Task: estimate the PBE+D3(BJ) result for CuCs3O (P6_3/mmc, No. 194).
Answer: volume of the conventional unit cell (10 atoms) 371.2 Å³

Task: estimate the r2SCAN result for n = 2 Ruddlesden–Popper Ti2Sr3O7.
Answer: volume of the conventional unit cell (24 atoms) 309.8 Å³ and volume per atom 12.91 Å³